Simulation summary

Al3 Nb15 Sn2 (space group P4₂/m, No. 84)
functional: r2SCAN
total spin moment: 0.00 μB per formula unit

O12 P4 V1 (space group Pbcn, No. 60)
functional: r2SCAN+U
magnetic moment per formula unit: 1.00 μB

Ba1 Pb2 Pd2 (space group P4/nmm, No. 129)
functional: r2SCAN
net moment per formula unit: 0.00 μB

Ag1 La1 O1 Te1 (space group P4/nmm, No. 129)
functional: r2SCAN
magnetic moment: 0.00 μB per formula unit